At the r2SCAN meta-GGA level, LiGdSi2 in Pnma shows a unit cell volume (16 atoms) of 301.6 Å³.
At the r2SCAN meta-GGA level, VMnGaC in P-3m1 shows a unit cell volume (Z = 2) of 92.38 Å³.
According to r2SCAN meta-GGA, MgZr2N3 in Pnma has a volume of the conventional unit cell of 277.7 Å³, a number of atoms in the cell of 24 and a volume per atom of 11.57 Å³.
According to r2SCAN+D4, CuAuBr4 in P1 has a cell volume (6 atoms) of 169.8 Å³ and a volume per atom of 28.30 Å³.